Simulation summary

## cubic Mo$_{5}$O$_{12}$ (Ia-3d, no. 230)
r2SCAN+U results
net moment: 0.00 μB/formula unit

## rhombohedral Ba$_{2}$Pd$_{12}$In$_{5}$ (R-3m, no. 166)
r2SCAN meta-GGA results
net moment: 0.00 μB/formula unit

## Ti12Sn3Bi (Pmmm)
r2SCAN meta-GGA results
net moment: 13.45 μB/formula unit

## FeWCoNi (Cmme)
DFT (PBE) results
remark: another spin order may be lower
net moment: 2.05 μB/formula unit

## tetragonal Ba$_{2}$CoOsO$_{6}$ (I4/mmm, no. 139)
HSE06 hybrid DFT results
remark: not the ground state
net moment: 6.08 μB/formula unit

## orthorhombic SrCaMgBi$_{2}$ (Cmc2$_{1}$, no. 36)
r2SCAN+rVV10 results
net moment: 0.00 μB/formula unit

## tetragonal Y$_{2}$Sc$_{2}$Ge$_{2}$O (I4/mmm, no. 139)
r2SCAN meta-GGA results
net moment: 1.63 μB/formula unit

## Li8SnSi (P4/m)
DFT (PBEsol) results
net moment: 0.00 μB/formula unit